Calculated properties

compound	space group	system	method	remark	defect formation energy [eV]
Ca2BiScO6	P2_1/c	neutral missing Ca atom (VCa), Ca-rich	DFT-r2SCAN	-	9.65
CdZnSeTe	I2_12_12_1	neutral missing Se atom (VSe) (site 1 of 2), 32-atom cell, from the pure elements	optB88-vdW	doubtful: it includes the strain energy of another functional's geometry	2.71
AgInBi	F-43m	neutral missing Ag atom (VAg), 24-atom cell, from the pure elements	DFT-PBEsol	-	0.12
GaAl2BAs4	R3m	neutral Al on the As site (AlAs) (next to 1 Al and 3 B), 32-atom cell, from the pure elements	PBEsol+D3	doubtful: it includes the strain energy of another functional's geometry	1.56
In7AlP6As2	R3m	neutral missing P atom (VP) (site 6 of 6), 48-atom cell, from the pure elements	DFT-HSE06	doubtful: it includes the strain energy of another functional's geometry	3.02
Ca2La2Ru	P4/mmm	neutral C interstitial (C_i), 30-atom cell, from the pure elements	r2SCAN+SOC	doubtful: it includes the strain energy of another functional's geometry	-0.48
AcCuTeO6	P312	neutral missing O atom (VO), 27-atom cell, from the pure elements	r2SCAN+D3(BJ)-ATM	-	2.43
MnBiS2Cl	Pnma	neutral S-on-Bi antisite, 40-atom cell, from the pure elements	r2SCAN+rVV10	not the ground state; doubtful: it includes the strain energy of another functional's geometry	3.14
LaAgCdP2	P3m1	neutral Cd-on-La antisite, 45-atom cell, from the pure elements	DFT-r2SCAN	-	4.83
TiRh5As	P4/mmm	neutral Rh-on-Ti antisite, 28-atom cell, from the pure elements	DFT-PBEsol	-	3.06
MgZn5S5Se	P3m1	neutral missing S atom (VS) (site 3 of 5), 36-atom cell, from the pure elements	BEEF-vdW	doubtful: it includes the strain energy of another functional's geometry	3.57
GeSi7C7Sn	Cm	neutral missing C atom (VC) (site 5 of 7), 48-atom cell, from the pure elements	SG4	doubtful: it includes the strain energy of another functional's geometry	1.40
Ge7Si	Pm	neutral missing Ge atom (VGe) (site 4 of 14), 32-atom cell, Si-rich	DFT-r2SCAN	doubtful	2.58
SrPdIn	P31m	neutral Pd on the Sr site (PdSr), 27-atom cell, from the pure elements	DFT-HSE06	doubtful: it includes the strain energy of another functional's geometry	0.90
In5Al	Cmmm	neutral H interstitial (H_i), 36-atom cell, In-rich	DFT-r2SCAN	doubtful: the cells may differ in a second way, such as a distortion that only some of them made, so their differences needn't come from the stated change	0.17
Co3Si	Pm-3m	neutral Si vacancy, 32-atom cell, Co-rich	DFT-PBEsol	-	3.00
MgZnSiO4	C2/m	neutral missing Si atom (VSi), 28-atom cell, from the pure elements	rMS-RPBEl	doubtful: it includes the strain energy of another functional's geometry	12.19
Ca5TaN4F2	Amm2	neutral missing N atom (VN) (5-fold site), 36-atom cell, from the pure elements	DFT-PBEsol	doubtful: a missing or small moment may come from starting with too little spin, or none	3.33
Ta3B4	Immm	neutral missing Ta atom (VTa), site 2a at 0 0 0, Ta-rich	DFT-r2SCAN	-	2.36
ZrPd6Zn	P4/mmm	neutral Pd-on-Zn antisite, 32-atom cell, from the pure elements	DFT-PBEsol	-	1.30
SnGeIn4Se8	R3m	neutral missing In atom (VIn) (4-fold site), 28-atom cell, from the pure elements	DFT-r2SCAN	-	0.28
SrPb2O2Cl2	C2/m	neutral missing Pb atom (VPb), 28-atom cell, from the pure elements	rVV10	-	4.57
MgZnGa2Al2O8	Imm2	neutral Mg on the Ga site (MgGa), 28-atom cell, from the pure elements	DFT-r2SCAN	-	0.59
MgV2O4	R3m	neutral missing Mg atom (Va_Mg) (6-fold site), 28-atom cell, from the pure elements	DFT-PBEsol	-	2.67
BeCu2Cl4	I-42m	neutral missing Cu atom (VCu), 35-atom cell, from the pure elements	r2SCAN+D3(BJ)-ATM	-	-0.16
InNH5OF4	P-1	neutral missing H atom (VH) (site 3 of 5), 24-atom cell, from the pure elements	DFT-r2SCAN	-	2.86
ZnTa2N4	Fd-3m	neutral missing Zn atom (VZn), 28-atom cell, from the pure elements	DFT-r2SCAN	-	5.10
Cd2SeTe	P3m1	neutral missing Cd atom (VCd) (next to 1 Se and 3 Te), 36-atom cell, from the pure elements	vdW-DF	doubtful: it includes the strain energy of another functional's geometry	1.52
Ga2Al3P3Sb2	Imm2	neutral missing Sb atom (VSb), 30-atom cell, from the pure elements	DFT-r2SCAN	-	3.21
PdAu3	Pmm2	neutral Pd-on-Au antisite (site 2 of 3), 32-atom cell, Au-rich	MACE-MPA-0 (machine-learned potential)	-	0.17
LiCr2TiSe6	P-3m1	neutral missing Li atom (VLi), Li-rich	r2SCAN+rVV10	-	2.41
Sr4HfO6	R-3c	neutral missing Sr atom (VSr) (8-fold site), 44-atom cell, from the pure elements	AM05	doubtful: it includes the strain energy of another functional's geometry	7.97